Simulation summary

- orthorhombic AlGaInSb₃ in Imm2, (001) surface plane, top layer half a plane of In, then Sb and Al, from the bulk band edges: HSE06 E_vac − E_VBM 4.51 eV
- BaLaCuO3 in Cmcm, (100) surface, ending in BaLaCuO3 over BaLaCuO3, from the bulk band edges: HSE06 E_vac − E_VBM 4.34 eV
- tetragonal ordered SrTe₀.₂Se₀.₈ in I4/m, (310) surface plane, top layer Sr, then Sr₃TeSe₄, from the bulk band edges: r2SCAN+rVV10 E_vac − E_VBM 4.77 eV
- trigonal CuYS₂ in P3m1, (112̄0) surface plane, slab thickness = 3.9 Å: HSE06 E_vac − E_VBM 5.72 eV
- double perovskite CrMn₂SbO₆, (101) surface plane: r2SCAN+U E_vac − E_VBM 5.51 eV
- cubic SnHfSrBaO₆ in F4̄3m, (100) surface plane, top layer BaSrO₂, then HfSnO₄, from the bulk band edges: r2SCAN E_vac − E_VBM 4.41 eV
- orthorhombic Ni₄ZnO₅ in Immm, (011) surface plane, top layer half a plane of Zn, then O, from the bulk band edges: r2SCAN+U E_vac − E_VBM 4.99 eV
- SrCaMo2O8 in I-4m2, (100) surface, ending in 2 O over SrCaMo2O4, from the bulk band edges: HSE06 E_vac − E_VBM 8.82 eV
- orthorhombic SnSi₄C₂Ge₃ in Imm2, (100) surface plane, slab thickness = 3.5 Å: HSE06 E_vac − E_VBM 5.40 eV
- monoclinic ScYGeO₅ in C2/c, (110) surface plane, top layer O, then YGeO, from the bulk band edges: HSE06 E_vac − E_VBM 7.23 eV
- rhombohedral ordered Cd₀.₂Zn₀.₈Se in R3m, (112̄0) surface plane: r2SCAN+rVV10 E_vac − E_VBM 5.95 eV
- orthorhombic Cs₂ZnN₁₂ in Pca2₁, (100) surface plane, top layer half a plane of N, then N, from the bulk band edges: HSE06 E_vac − E_VBM 6.47 eV
- triclinic calcium arsenate fluoride apatite, (101) surface plane, top layer half a plane of O, then Ca, half a plane of O and O, from the bulk band edges: HSE06 E_vac − E_VBM 7.61 eV
- γ-manganese tetraphosphide, (110) surface plane, top layer P, then P and MnP, from the bulk band edges: HSE06 E_vac − E_VBM 5.44 eV
- monoclinic PtSn₂ZrSe₈ in C2, sheet, 2 layers thick: HSE06 E_vac − E_VBM 6.45 eV
- RbCuHfS3 in Cmcm, (010) surface: r2SCAN E_vac − E_VBM 1.66 eV
- monoclinic Bi₆ZnO₁₆S₂ in C2, (100) surface plane, top layer O, then O, from the bulk band edges: HSE06 E_vac − E_VBM 6.57 eV
- Mg2VN3 in C2/c, (110) surface, ending in Mg over N and Mg, from the bulk band edges: r2SCAN E_vac − E_VBM 3.46 eV
- monoclinic rhenium oxide tetrafluoride (ReOF₄) in C2/c, (001) surface plane, top layer O, then F and ReF₂, from the bulk band edges: HSE06 E_vac − E_VBM 7.97 eV
- α-WNbLiO₆, (100) surface plane, top layer 3 O, then LiNbW, from the bulk band edges: r2SCAN E_vac − E_VBM 7.72 eV
- cubic barium metastannate, (110) surface plane, top layer half a plane of O, then BaSnO, from the bulk band edges: r2SCAN E_vac − E_VBM 6.78 eV [observed: BaSnO3 (Pm-3m): surface ionisation energy = 7.01 eV]
- monoclinic Sr₆Se₅S in C2/m, (010) surface plane, top layer Sr₂Se₂, then Sr₂SeS, from the bulk band edges: r2SCAN+rVV10 E_vac − E_VBM 4.99 eV
- triclinic Cr₃Sr₂O₈ in P1̄, (010) surface plane, top layer O, then O and Sr, from the bulk band edges: HSE06 E_vac − E_VBM 5.57 eV
- orthorhombic Bi₂MgBa₂ in Cmc2₁, (010) surface plane, top layer Ba, then Bi, from the bulk band edges: r2SCAN+rVV10 E_vac − E_VBM 3.00 eV